Simulation summary

At the r2SCAN level, MgRh3Ta2 (space group #123) shows an electric field gradient Vzz at Mg of 0.02 ×10²¹ V/m², an electric field gradient Vzz at Ta of 2.83 ×10²¹ V/m², a η of the EFG at Ta of 0.00, a Ta NQCC (absolute value) of 217 MHz and a highest Ta NQR frequency of 46.4 MHz.
At the r2SCAN level, BLa3O3S3 (space group #2) shows a highest polar longitudinal optical phonon frequency of 1312 cm⁻¹.
According to r2SCAN, LaPd5Sb2 (space group #71) has a 5d orbital population per La atom (occupied states) of 1.9, an EF-referenced center of mass of the occupied La 5d partial DOS of -2.50 eV, a 4f orbital population per La atom (occupied states) of 0.2, an EF-referenced center of mass of the occupied La 4f partial DOS of -1.84 eV, a 4d orbital population per Pd atom (occupied states) of 9.3 and an EF-referenced center of mass of the occupied Pd 4d partial DOS of -3.02 eV.
At the r2SCAN with HSE06 band edges level, a Zn_Sn center in inverse spinel dizinc stannate (space group #74) (at the defect's most favorable μ limit) (remark: further charges may be stable) shows an energy of defect formation with the Fermi level at the gap centre of 2.25 eV.
According to r2SCAN, Bi4MgO9 (space group P2/c) has a Fröhlich α (electrons) of 2.19, a polaron binding energy E_pol (electron) of 110 meV, a polaron mass for electrons of 1.4 mₑ, a hole Fröhlich parameter αh of 3.29 and a hole polaron stabilization energy of 171 meV.
According to r2SCAN+rVV10, Sr3Si2As4 (space group C2/c) (at 600 K) has a 50% thermal conductivity accumulation frequency at 100 nm grain size of 55 cm⁻¹ and a 90% thermal conductivity accumulation frequency at 100 nm grain size of 120 cm⁻¹.
At the r2SCAN shifted to the HSE06 gap level, Cs2F6NaNp (space group #225) shows a long-wavelength limit of the optical refractive index n∞ of 1.55, a high-frequency relative permittivity of 2.41, a refractive index at 589 nm of 1.57, an Abbe number Vd of 38, a direct optical absorption onset E_onset at 1 μm⁻¹ of 4.13 eV and a calculated absorption edge offset above Eg of 1.21 eV.
At the r2SCAN+rVV10 level, amorphous Si–Nb–La–O (21.9 at.% Si, 8.7 at.% Nb, 1.6 at.% La and 67.8 at.% O) (remark: a learned potential made the glass; the cells have voids; this method failed its lab check; its conductivities tend to be low) shows a κ at room temperature in the Allen-Feldman model of 0.666 W/mK and a thermal diffusivity at room temperature of 0.393 mm²/s.
At the r2SCAN level, B2CsO6Ta (space group #31) shows a 5p orbital population per Cs atom (occupied states) of 6.0, a band center ε_5p − E_VBM of occupied Cs states of -6.13 eV, a 5d orbital population per Ta atom (occupied states) of 2.4, a band center ε_5d − E_VBM of occupied Ta states of -3.66 eV, a 2p orbital population per B atom (occupied states) of 1.1 and a band center ε_2p − E_VBM of occupied B states of -4.66 eV.
At the PBEsol level, ordered YTe0.5Se0.5 (space group #99) shows a crystal density of 6.211 g cm⁻³, a mean nearest-neighbour distance of 2.908 Å, a cell parameter a of 4.093 Å, a c-axis lattice parameter of 6.135 Å and an avg. NN distance at the Y site (6 neighbors) of 2.988 Å.
According to RS-DDH, CaCl4Sn (space group #12) ((100)-plane biaxial strain: +2.4%) has a calculated energy band gap of 4.6 eV.
At the MS2 level, AlGaHgS3Se (space group #1) shows a calculated energy band gap of 2.0 eV.